{"formula": "Cu2Cd3Sn3O8", "sg": "P4mm", "xc": "r2SCAN+D3(BJ)", "net moment per formula unit [μB]": 0.32}
{"formula": "ZnWS4", "sg": "I-4", "xc": "r2SCAN+rVV10", "net magnetic moment [μB per formula unit]": 0.00}
{"formula": "Li5PO", "sg": "P21/m", "xc": "r2SCAN+rVV10", "total magnetic moment per formula unit [μB]": 0.00}
{"formula": "SOF2", "sg": "P21/c, #14", "xc": "HSE06+D3", "net magnetic moment [μB per formula unit]": 0.00}
{"formula": "NaRhO2", "sg": "P63mc, #186", "xc": "r²SCAN", "net magnetic moment [μB per formula unit]": 0.00}
{"formula": "Ba3Mn2O3S4", "sg": "P63", "xc": "r2SCAN+rVV10", "remark": "another spin order may be lower", "total spin moment [μB per formula unit]": 6.0}
{"formula": "Ba3HfSe5", "sg": "P-1, #2", "xc": "r²SCAN", "net magnetic moment [μB/formula unit]": 0.00}
{"formula": "brucite-type H2NiO2", "xc": "r²SCAN", "remark": "other calculations of this phase find no net moment", "magnetic moment [μB/formula unit]": 2.0}